Calculated properties

| Formula | Space group | Method | Remark | Magnetic moment [μB per formula unit] |
|---|---|---|---|---|
| Sb₂VMoO₈ | Pc, #7 | r2SCAN | another spin order may be lower | 3.0 |
| Sr2TiO3(TeO3) | R3 | r2SCAN | - | 0.00 |
| MgInF₅ | C2/c, #15 | r2SCAN | - | 0.00 |
| YScZr₂N₄ | P4/mmm, #123 | r2SCAN | - | 0.00 |